Computed values

compound	space group	case	theory	result
Hf2NiPt5	Pbam	-	DFT (r2SCAN)	Fermi-level DOS projected onto Hf 5d orbitals (per eV per Hf atom) 0.033; Fermi-level DOS projected onto Ni 3d orbitals (per eV per Ni atom) 0.049; Fermi-level DOS projected onto Pt 5d orbitals (per eV per Pt atom) 0.021
GdCo3B2	P6/mmm	-	DFT (r2SCAN)	r.m.s. amplitude of thermal vibration of Gd along the c-axis at T = 298 K 0.054 Å; √⟨u_⊥c²⟩ of Gd at 298 K 0.070 Å; r.m.s. amplitude of thermal vibration of Co along the c-axis at T = 298 K 0.067 Å; √⟨u_⊥c²⟩ of Co at 298 K 0.055 Å; r.m.s. amplitude of thermal vibration of B along the c-axis at T = 298 K 0.065 Å; √⟨u_⊥c²⟩ of B at 298 K 0.072 Å
Zr2MnZn	P4/mmm	-	AM05	D(E) averaged from about 0.4 eV below to about 0.4 eV above E_F 0.779 states/eV per atom
Bi3AlO6	Cmc2_1	-	r2SCAN + spin-orbit coupling	spin splitting of the valence band 1 meV; spin splitting of the conduction band 490 meV
CaMg14FeO16	P4/mmm	-	DFT (r2SCAN)	magnetic transition temperature (MFA) 200 K; Θ_CW -191 K; magnon band width 27 meV; maximum magnon velocity v_max 17 km/s
Ti3RuZn2	P4/mmm	(110) surface, 10.9 Å film	DFT (LDA)	D(E) averaged from about 0.2 eV below to about 0.2 eV above E_F 0.890 states/eV per atom
TaTiCo3Al3	Pmm2	-	DFT-PBEsol	E_f -0.3 eV per atom
CoGaGe2	Cmcm	-	DFT (r2SCAN)	R at λ = 450 nm 56 %; R at λ = 550 nm 55 %; R at λ = 633 nm 55 %; R at λ = 650 nm 55 %